Computed values

We ran HSE06 with spin–orbit coupling on AgIn3P2Te2 (space group P-4m2) and found that its undoped Seebeck coefficient with scattering by density of states (300 K) is -981 μV/K, its undoped Seebeck coefficient with scattering by density of states (600 K) is -508 μV/K and its undoped Seebeck coefficient with scattering by density of states (900 K) is -325 μV/K.
When melt-quenched amorphous silicon magnesium yttrium oxynitride (Si0.78Mg0.14Y0.08O0.968N0.568) is calculated with a learned potential, the density is 2.923 g/cm³, the number density is 79.916 atoms/nm³ and the mean coordination of the cations is 4.304.
When monoclinic BaCr(AsO4)2 (space group C2/m, monoclinic) is calculated with r2SCAN+U, the gap slope with pressure is 4.3 meV/GPa, the computed gap slope with log volume is -0.24 eV, the computed least direct gap slope with log volume is -0.23 eV, the log moment slope with log volume is 0.18 and the hydrostatic bulk modulus is 56.3 GPa.
We ran hybrid DFT (HSE06) on orthorhombic VW (space group Cmmm, orthorhombic) and found that its volume is 14 Å³/atom.
When tetragonal La3ScIn4 (space group P4/mmm, tetragonal) is calculated with DFT (r2SCAN), the interband ε2 (3 eV) is 9.9 and the interband ε2 (5 eV) is 8.3.
We ran DFT (r2SCAN) on rhombohedral Tl2ZrW3O12 (space group R-3m, rhombohedral) and found that its hole mass (in the ab plane) is 4.5 m_e and its hole mass (along c) is 1.5 m_e.
We ran r2SCAN+rVV10 with HSE06 band edges on cubic lead sulfide (111) grown on α-GaGeTe(0001) and found that its valence offset (film less substrate) is 0.530 eV.
We ran DFT (r2SCAN) on Pd2CuGe4 (space group R-3m) and found that its width of hyperbolic range is 0.00 eV and its mean interband ε2 from 800 to 2500 nm is 48.
When triclinic C11H17NO9Zn (space group P1, triclinic) is calculated with r2SCAN+rVV10, the electron mass (at 15° from c) is 16 m_e and the electron mass (at 19° from b) is 19 m_e.
When tetragonal Sc2Pd9Ag (space group P4/mmm, tetragonal) is calculated with DFT (r2SCAN), the mean Bader charge (Sc) is 1.67 e, the mean Bader charge (Pd) is -0.39 e and the mean Bader charge (Ag) is 0.15 e.
When Ba8PtSi2O14 (space group C2/m) is calculated with DFT (r2SCAN), the shear modulus is 37.3 GPa, the Young's modulus is 97.1 GPa, the Poisson ratio is 0.30, the density is 6.20 g/cm³, the hydrostatic bulk modulus is 80.1 GPa and the universal anisotropy index is 0.50.
We ran DFT (r2SCAN) on orthorhombic Ce2Rh3Ge5 (space group Ibam, orthorhombic) and found that its electrons per atom (filled shells, Ce 5d) is 2.3, its band centre from the Fermi level (filled shells, Ce 5d) is -2.75 eV, its electrons per atom (filled shells, Ce 4f) is 1.1, its band centre from the Fermi level (filled shells, Ce 4f) is -0.37 eV, its electrons per atom (filled shells, Rh 4d) is 8.3 and its band centre from the Fermi level (filled shells, Rh 4d) is -2.89 eV.
We ran PBEsol+U on Cu2MnZrS4 (space group Fmm2) and found that its net moment is 0.0 μB/atom.
When Pd2Ag2Ga7 (space group C2/m) is calculated with DFT (r2SCAN), the reflectance (450 nm) is 69 %, the reflectance (550 nm) is 70 %, the reflectance (633 nm) is 70 % and the reflectance (650 nm) is 71 %.
We ran r2SCAN+rVV10 on tetragonal Co2PtS3 (space group I4/mmm, tetragonal) and found that its density is 7.39 g/cm³, its energy above competing phases is 216 meV/atom, its cohesive energy is 4.52 eV/atom and its states at Fermi level is 0.45 per eV per atom.
We ran DFT (r2SCAN) on Ni4AuAl5 (space group P4/mmm) and found that its absorption of a small sphere in water (400 to 700 nm) is 18 μm²/μm³ and its absorption of a small sphere in water (700 to 1350 nm) is 8.7 μm²/μm³.
When monoclinic Hf3Au2Al4 (space group C2/m, monoclinic) is calculated with DFT (r2SCAN), the elastic constant (C46) is 3.7 GPa.
When Rb2TlNpF8 (space group I-4m2) is calculated with DFT (r2SCAN), the energy of formation is -3.2 eV/atom.
We ran DFT (r2SCAN) on the (001) monoclinic Ti5TaC4 surface (space group C2/m, monoclinic) (terminated by half a layer of Ti, with Ti and C beneath) and found that its outer atoms move out from slab middle (Ti) is -0.24 Å.
We ran r2SCAN+rVV10 on orthorhombic NH4Al(CO3)(OH)2 (space group Pnma, orthorhombic) and found that its distance to the next valence band is 0.00 eV.
We ran r2SCAN+rVV10 with HSE06 band edges on rhombohedral RbNdO2(10-14) grown on tetragonal InGaP2(100) [zincblende (110)], coincidence cell 2 (remark: 4f levels left out) and found that its valence offset (film less substrate) is -2.24 eV and its conduction offset (film less substrate) is 0.772 eV.
When orthorhombic Gd3Pd6Sb5 (space group Pmmn, orthorhombic) is calculated with DFT (r2SCAN), the magnetisation is 0.28 T and the spin polarisation at Fermi level is -3 %.
We ran MS-B86bl on ScHf2NiCu2Al3 (space group Amm2) and found that its density of states within about 0.4 eV of the Fermi level is 0.589 states/eV per atom.
When tetragonal ZrTiCoPd (space group P4mm, tetragonal) is calculated with r2SCAN with spin–orbit coupling, the orbital moments (spins along c, Zr) is -0.003 μB, the orbital moments (spins along c, Ti) is -0.006 μB, the orbital moments (spins along c, Co) is 0.044 μB, the orbital moments (spins along c, Pd) is 0.001 μB, the orbital moments (spins along a, Zr) is 0.002 μB and the orbital moments (spins along a, Ti) is -0.004 μB.